Calculated properties

* VCoB8 in P2_1/c, No. 14: PBE average volume per atom 7.5 Å3/atom
* hexagonal silver nickelate in P6_3/mmc, No. 194: vdW-DF net magnetization 0.23 μB per atom